lanthanum aluminum indium selenide La<sub>4</sub>Al<sub>3</sub>InSe<sub>8</sub> in Cm, no. 8
functional: hybrid DFT (HSE06)
ρ: 5.715 g/cm³
mean nearest-neighbour distance: 2.651 Å
a-axis lattice constant: 11.85 Å
lattice parameter b: 8.417 Å
lattice parameter c: 9.983 Å
conventional-cell β: 126.2 degrees

amorphous Si4O5N2, Ti on Si's site, mean over sites
functional: hybrid DFT (HSE06)
remark: this method failed its lab check in oxides; a learned potential made the glass; HSE06 spreads holes too much in silica
(1-/0) acceptor level above the valence band: 3.63 eV
(1-/0) acceptor level below the conduction band: 1.83 eV
(2-/1-) double acceptor level above the valence band: 5.03 eV
(2-/1-) double acceptor level below the conduction band: 0.42 eV

C1 Ca2 Co2 Ge2 in C2/m, no. 12
functional: DFT (r2SCAN)
principal component of the electric field gradient at the calcium site: -0.67 ×10²¹ V/m²
quadrupole asymmetry parameter for calcium: 0.46
abs(C<sub>Q</sub>) for Ca: 0.662 MHz
highest-frequency Ca NQR line: 0.139 MHz
principal component of the electric field gradient at the cobalt site: 2.91 ×10²¹ V/m²
quadrupole asymmetry parameter for cobalt: 0.51

scandium zirconium oxide ScZr<sub>3</sub>O in Pm-3m, no. 221
functional: DFT (r2SCAN)
unscreened plasma frequency: 4.20 eV
Fermi-surface rms average of v<sub>F</sub>: 3.54 ×10⁵ m/s
ρλ: 10.4 ×10⁻¹⁶ Ω m²

Lu-Sn compound Lu<sub>2</sub>Sn in P6<sub>3</sub>/mmc, no. 194
functional: DFT (PBEsol)
frequency of the lowest Γ-point optical mode (negative values denote imaginary frequencies): 53.88 cm⁻¹

CsRb2Au3Br6 in C2/m
functional: DFT (r2SCAN)
average of the 6 shortest interatomic distances from the Rb site: 3.482 Å

As2 C2 Ti1 V3 in P3m1, no. 156
functional: DFT (r2SCAN)
resistivity × MFP, worst axis: 21.1 ×10⁻¹⁶ Ω m²

Au6Ga2Ge in C2/m
functional: DFT (r2SCAN)
cell volume per atom: 18.2 Å3/atom